DFT results

Task: estimate the Boltzmann equation in r2SCAN+U result for paramelaconite (Cu4O3) (remark: without scattering by spins).
Answer: κL,max/κL,min (r2SCAN+U, 300 K) 1.36, smallest principal value of the r2SCAN+U lattice thermal conductivity tensor at 300 K 12.51 W/mK and orientation-averaged phonon thermal conductivity at T = 300 K from r²SCAN+U Boltzmann transport calculations 15.49 W/mK